We ran MACE-MPA-0+D3(BJ) (machine-learned potential) on Li2Sc2SiS6 (Cc, No. 9) (remark: doubtful: it relaxed to a cell whose proportions differ from the given one's by over 8%) and found that its cell volume V is 885.0 Å³ and its number of formula units Z is 4. We ran vdW-DF-cx on Pb2CdSeO6 (Fm-3m, No. 225) and found that its unit cell volume is 536.9 Å³ and its number of formula units Z is 4. When BaCaSn6 (P-6m2, No. 187) is calculated with DFT-r2SCAN, the conventional cell volume is 239.8 Å³ and the number of formula units Z is 1. We ran DFT-HSE06 on Pd5GeP (P4/mmm) and found that its unit cell volume (7 atoms) is 103.4 Å³. When LaRhGe3 (I4mm, No. 107) is calculated with DFT-r2SCAN, the volume of the conventional unit cell (Z = 2) is 198.4 Å³. When IrPS (P213, No. 198) is calculated with PET-OMat-S (machine-learned potential), the volume of the unit cell (12 atoms) is 184.4 Å³ and the volume per atom is 15.36 Å³. We ran r2SCAN+rVV10 on BaGeSe3 (C2/m, No. 12) and found that its cell volume (Z = 4) is 585.0 Å³. We ran Stillinger-Weber (force field) on CdHgS2 (I-42d) and found that its cell volume V is 399.7 Å³ and its number of formula units Z is 4. We ran DFT-r2SCAN on Zr6MnBi2 (P-62m, No. 189) and found that its cell volume is 204.1 Å³ and its number of atoms in the cell is 9. When Li2Mo2Se3 (P-1, No. 2) is calculated with DFT-r2SCAN, the unit cell volume is 407.4 Å³ and the number of atoms in the cell is 21. When CaMgAgAu (F-43m, No. 216) is calculated with DFT-r2SCAN, the unit cell volume is 336.6 Å³ and the number of formula units Z is 4. When CsYZnSe3 (Cmcm, No. 63) is calculated with DFT-r2SCAN, the conventional cell volume is 733.0 Å³ and the number of atoms in the cell is 24. When SnCdHg2Se4 (I-42m, No. 121) is calculated with DFT-HSE06, the unit cell volume (Z = 2) is 504.2 Å³. We ran PET-OMat-S (machine-learned potential) on La3CuGa2 (P4/mmm, No. 123) and found that its volume of the conventional unit cell is 156.3 Å³ and its number of atoms in the cell is 6. We ran DFT-r2SCAN on Na2EuP4O12 (P4/nbm, No. 125) and found that its cell volume is 483.4 Å³ and its number of atoms in the cell is 38. When Ba2CuS3 (P-6, No. 174) is calculated with PBE+D3(BJ), the volume of the unit cell (6 atoms) is 204.3 Å³ and the volume per atom is 34.06 Å³. When CaCO (I4mm, No. 107) is calculated with MACE-MPA-0 (machine-learned potential), the volume of the unit cell is 87.10 Å³ and the number of atoms in the cell is 6. We ran DFT-r2SCAN on BaIr2P2 (I4/mmm) and found that its unit cell volume is 199.9 Å³, its number of formula units Z is 2 and its volume per atom is 19.99 Å³. We ran DFT-r2SCAN on GaAlO3 (R3, No. 146) and found that its conventional cell volume (hexagonal axes, 30 atoms) is 283.6 Å³. When IrCu5Al (R3m) is calculated with DFT-HSE06, the cell volume V (hexagonal axes, 21 atoms) is 268.9 Å³. When Fe3AsO6 (P1, No. 1) is calculated with r2SCAN+U, the volume of the conventional unit cell (10 atoms) is 103.0 Å³. When MgZnO2 (P3m1, No. 156) is calculated with PET-OMat-S (machine-learned potential), the cell volume is 98.54 Å³, the number of atoms in the cell is 8 and the volume per atom is 12.32 Å³. We ran DFT-r2SCAN on PbPd2O4 (I41/a, No. 88) and found that its cell volume V is 342.2 Å³ and its number of atoms in the cell is 28. We ran MS2 on LaTa2Ir2 (I4/mmm, No. 139) and found that its cell volume (Z = 2) is 207.8 Å³.